{"formula": "tetragonal Y2Ni3AgSn4", "sg": "P-4m2", "xc": "r²SCAN", "mean Bader basin volume (Y) [Å³]": 17.1, "mean Bader basin volume (Ni) [Å³]": 17.1, "mean Bader basin volume (Ag) [Å³]": 20.8, "mean Bader basin volume (Sn) [Å³]": 23.4}
{"formula": "WPd2", "sg": "Immm", "xc": "r²SCAN", "mean Bader basin volume (W) [Å³]": 14.3, "mean Bader basin volume (Pd) [Å³]": 15.1}